formula	symmetry	method	conventional cell volume [Å³]	number of formula units Z
UAl3	Pm-3m	revPBE	79.24	1